Calculated properties

| Formula | Space group | Case | Method | Remark | Result |
|---|---|---|---|---|---|
| La2Pd2Cu | Immm, #71 | neutral La vacancy, 40-atom cell, μi = μi(pure element) | SCAN+rVV10 | doubtful: it includes the strain energy of another functional's geometry | E_f 2.05 eV |
| Pm-3m Sr3BiN(110) on F-43m CuI(110) | - | - | r²SCAN+rVV10 | - | ideal work of separation 0.615 J m-2; shortest interatomic distance across the interface 2.54 angstrom; potential step due to the interface dipole -2.07 eV |
| Pd5AuAl6 | Cmmm, #65 | - | DFT (r2SCAN) | - | worst-axis resistivity scaling figure of merit ρ0 × λ 10.3 ×10⁻¹⁶ Ω m² |
| NiPt5 | P4/mmm, #123 | (100) face, top layer half a plane of NiPt2, then 3 Pt | DFT (r2SCAN) | - | displacement of surface nickel atoms away from the middle of the slab -0.14 angstrom; displacement of surface platinum atoms away from the middle of the slab -0.40 angstrom |
| TiMoIr6 | P4/mmm | - | DFT (r2SCAN) | - | volume-specific absorption cross-section σ_abs/V of a small sphere in H₂O (400–700 nm) 6.0 μm²/μm³; volume-specific absorption cross-section σ_abs/V of a small sphere in H₂O (700–1350 nm) 2.3 μm²/μm³ |
| ScSbO4 | I41md, #109 | - | DFT (r2SCAN) | - | r2SCAN full-QHA average linear CTE at 300 K 3.8 10⁻⁶/K; fraction of the positive contribution to thermal expansion canceled by modes with negative Grüneisen parameters at 300 K (r2SCAN) 15 %; r2SCAN-calculated κph/CLTE at T = 300 K 5.23 MW/m |
| Sr2ZnO3 | Immm, #71 | - | DFT (r2SCAN) | has imaginary modes; without LO-TO splitting | ω_max(Γ) 531 1/cm |
| ZrMnPt2 | I4/mmm | - | DFT (r2SCAN) | - | spectral width of the hyperbolic regime 0.00 eV; interband ε2 averaged over 800–2500 nm 41 |
| Ag2FeF5 | Immm, #71 | - | r²SCAN+U | - | band gap pressure coefficient -23.3 meV/GPa; computed volume deformation potential of the band gap aV 1.38 eV; computed direct band gap deformation potential ∂Eg,dir/∂ln V 1.17 eV; d ln μ/d ln V of the magnetic moment μ 0.01; hydrostatic bulk modulus 59.2 GPa |
| I-42d silver gallium selenide (101) deposited on I-42d zinc tin arsenide (101) | - | - | r²SCAN+rVV10 with HSE06 band edges | this method missed its lab check | valence band offset of AgGaSe2 with respect to ZnSnAs2 -1.07 eV; conduction band offset of AgGaSe2 with respect to ZnSnAs2 -0.33 eV |
| BiSb3Te6 | C2 | Br substituting for Te (site 3 of 6), 1 in 18 | DFT (PBEsol) | doubtful: the cells may differ in a second way, such as a distortion that only some of them made, so their differences needn't come from the stated change | D(E) averaged from about 0.4 eV below to about 0.4 eV above EF 0.540 states/eV per atom |
| KNa2ZnH5 | Immm, #71 | (001) plane strained biaxially by -1% | PBEsol+D3 | - | computed VBM–CBM gap 0.68 eV |
| MnIr7 | Fm-3m, #225 | - | hybrid DFT (HSE06) | not the ground state; doubtful; without LO-TO splitting | ω_max(Γ) 249 1/cm |
| TiW3 | P4/nmm, #129 | - | PET-MAD-S 1.6 (machine-learned potential) | - | ΔHf -0.04 eV/atom |
| aluminium arsenide (AlAs) | - | interstitial W (W(i)) diffusion, neutral | DFT (r2SCAN) | At the highest saddle the closed shell isn't the lowest electronic state; If the spin changes on the way, to 2 unpaired electrons, the barrier in r2SCAN could be as low as 2.65 eV | barrier to long-range migration in three dimensions 2.93 eV |
| AlTaO4 | Pbcn | - | hybrid DFT (HSE06) | - | computed VBM–CBM gap 5.02 eV |